Q: What does r²SCAN, from the optical spectrum give for Al5Ba3 in P63/mmc?
A: The intraband plasma energy ħω_p is 2.51 eV.

Task: estimate the r²SCAN, from the optical spectrum result for PdMgSr in Pnma.
Answer: intraband plasma energy ħω_p 3.98 eV

Q: What does r²SCAN, from the optical spectrum give for Na2Zn9Al8 in P63/mmc?
A: The intraband plasma energy ħω_p is 3.96 eV.

Task: estimate the r²SCAN, from the optical spectrum result for Cu3Ni in Cmmm.
Answer: intraband plasma energy ħω_p 7.03 eV

Task: estimate the r²SCAN, from the optical spectrum result for Pd13B2 in P-1.
Answer: intraband plasma energy ħω_p 4.43 eV